Simulation summary

1. trigonal In$_2$AsSb (P3m1, trigonal): DFT-PBE unit-cell volume 130.8 Å³, number of formula units Z 1
2. monoclinic Co$_6$Cu (C2/m, monoclinic): EAM (force field) conventional cell volume 157.4 Å³, number of atoms in the cell 14
3. tetragonal K$_3$Ag$_9$Sb$_4$S$_{12}$ (I-4, tetragonal): DFT (r2SCAN) volume of the unit cell (Z = 2) 1383 Å³, volume per atom 24.70 Å³
4. tetragonal V$_6$MoMn (P4/mmm, tetragonal): DFT (r2SCAN) unit cell volume 104.6 Å³, number of atoms in the cell 8